DFT results

LaNiBi [F-43m] was studied in r²SCAN, where its largest shear thickness coupling k2 equals 1.2 %, its largest clamped film e31f equals 0.38 C/m² and its largest harvesting figure equals 0.69 GPa.
Within r²SCAN, Ni2 Sc3 Si4 [C2/m, no. 12] is found to have a mean interband ε2 from 800 to 2500 nm of 28.
Ba1 Cu3 Se3 [Immm, no. 71] was studied in r²SCAN, where its energy of formation equals -0.8 eV per atom.
Within r2SCAN+rVV10, CrTeSe4 [P2/m] is found to have a vibrational free energy (50 K) of 27 meV/atom, a vibrational free energy (100 K) of 22 meV/atom, a vibrational free energy (200 K) of 1 meV/atom, a vibrational free energy (298 K) of -32 meV/atom, a vibrational free energy (600 K) of -175 meV/atom and a vibrational free energy (1000 K) of -424 meV/atom.
Within r2SCAN+SOC, Co9 Sc2 Zr1 [R-3m, no. 166] is found to have an orbital moments (spins along a, Zr) of -0.020 μB.
Within r²SCAN, Ce3 Mn1 Na4 S8 [R-3m, no. 166] is found to have a band centre from the Fermi level (filled shells, S 3p) of -2.65 eV.
Within r2SCAN+rVV10, the titanium dioxide (110) [P42/mnm]/zircon-type hafnium silicate (101) interface, lattice match 3 is found to have a work of separation of 0.888 J/m², a shortest distance across of 1.89 Å and an interface dipole of 0.607 eV.
Within WC, Ag3 Au2 Mg2 Pd5 [Cm, no. 8] (at a pressure of 5 GPa) is found to have a density of states within about 0.4 eV of the Fermi level of 0.350 states/eV per atom.